P-3m1 La2O3(0001) on F-43m BAs(110), fit 3
functional: r²SCAN+rVV10
separation work: 1.17 J/m²
shortest interatomic distance across the interface: 1.43 angstrom
interface dipole (ID): -1.59 eV

TiIr₃(100) [Pm3̄m]/SrRuO₃(010) [Pnma] stack
functional: r²SCAN+rVV10
separation work: 4.86 J/m²
shortest interatomic distance across the interface: 1.88 angstrom
work function of TiIr₃ minus that of SrRuO₃: 0.28 eV

P4/mmm TlAlF4(001) on I41/a CaWO4(001)
functional: r²SCAN+rVV10
separation work: 0.194 J/m²
shortest interatomic distance across the interface: 3.09 angstrom
interface dipole (ID): -0.306 eV

Ti(0001)/YF₃(010) interface
functional: r²SCAN+rVV10
remark: this method failed a lab check: a work of adhesion's change between two substrates
ideal work of separation (W_sep): 0.940 J/m²
work of adhesion (limited to the metal's work of cohesion): 0.943 J/m²
equilibrium contact angle: 127 °

Immm Nb3B4(001) on P2/c InTaO4(010)
functional: r²SCAN+rVV10
remark: this method failed a lab check: work of separation
separation work: 3.05 J/m²

Sn(100) on Mo2C(111) (ζ-Fe2N structure)
functional: r²SCAN+rVV10
ideal work of separation (W_sep): 2.52 J/m²
work of adhesion (limited to the metal's work of cohesion): 1.19 J/m²
equilibrium contact angle: 0 °
interfacial distance: 1.53 angstrom

ZrSi₂(021) [Cmcm]/CuAl₂(110) [I4/mcm] stack
functional: r²SCAN+rVV10
separation work: 2.15 J/m²
shortest interatomic distance across the interface: 2.37 angstrom
work function of ZrSi₂ minus that of CuAl₂: 0.37 eV

ZnIn₂Se₄(100) [I4̄]/PbTiO₃(100) [Pm3̄m] stack
functional: r²SCAN+rVV10
separation work: 0.289 J/m²
shortest interatomic distance across the interface: 2.85 angstrom
interface dipole (ID): -0.493 eV

Cu₂MgSiS₄(010) [Pmn2₁]/TaON(111) [P2₁/c] stack
functional: r²SCAN+rVV10
separation work: 0.804 J/m²
shortest interatomic distance across the interface: 1.96 angstrom
interface dipole (ID): 0.0721 eV

TiN(100) [Fm3̄m]/AlP(110) [F4̄3m] stack
functional: r²SCAN+rVV10
remark: this method failed a lab check: work of separation
separation work: 0.74 J/m²

Cr(110) on TiO2(110) (brookite structure)
functional: r²SCAN+rVV10
remark: this method failed a lab check: a work of adhesion's change between two substrates
ideal work of separation (W_sep): 1.98 J/m²
work of adhesion (limited to the metal's work of cohesion): 1.98 J/m²
equilibrium contact angle: 112 °

Al(111)/W-terminated WC(0001) interface
functional: r²SCAN+rVV10
remark: this method failed its lab check
ideal work of separation (W_sep): 4.09 J/m²
work of adhesion (limited to the metal's work of cohesion): 2.06 J/m²
equilibrium contact angle: 0 °

MgO(100) [Fm3̄m]/GaSb(100) [F4̄3m] stack, fit 2
functional: r²SCAN+rVV10
separation work: 0.663 J/m²
shortest interatomic distance across the interface: 2.01 angstrom
interface dipole (ID): -1.73 eV

MoTe₂(0001) [P6₃/mmc]/CrCl₃(0001) [R3̄] stack
functional: r²SCAN+rVV10
separation work: 0.290 J/m²
shortest interatomic distance across the interface: 3.94 angstrom
interface dipole (ID): -0.232 eV

R-3c Al2O3(01-12) on Pnma P2O5(100)
functional: r²SCAN+rVV10
separation work: 0.400 J/m²
shortest interatomic distance across the interface: 1.95 angstrom
interface dipole (ID): 0.942 eV

P42/mnm TaO2(100) on P63/mmc Hf(0001)
functional: r²SCAN+rVV10
separation work: 3.32 J/m²
shortest interatomic distance across the interface: 1.97 angstrom
work function of TaO₂ minus that of Hf: 0.24 eV